| formula | space group | case | theory | result |
|---|---|---|---|---|
| C₇H₁₃ClN₂O₅ | P2₁/c, monoclinic | applied [001]–[010] shear of +1.2% | rVV10 | mean nearest-neighbor separation 1.196 Å; shortest bond length from C to its first coordination sphere 1.090 Å |
| Ge₂Hg₂Si | Cm, monoclinic | in the unit cell of Sn₂SiGe₂ | r2SCAN | mean nearest-neighbor separation 2.469 Å; mean distance between the mercury site and the 4 closest atoms 2.801 Å |
| orthorhombic SiS2 | Ibam | +1.8% shear strain between [100] and [010] | r2SCAN+D3(BJ) | mean nearest-neighbor separation 2.128 Å; shortest bond length from Si to its first coordination sphere 2.128 Å; largest Si–ligand distance in the first coordination shell 2.129 Å |
| B₄In₂PSb₅ | P3m1, trigonal | ε_biax = +1.5% in the (0001) plane, all other strains zero | r2SCAN+rVV10 | mean nearest-neighbor separation 2.315 Å; shortest bond length from B to its first coordination sphere 2.110 Å; largest B–ligand distance in the first coordination shell 2.355 Å |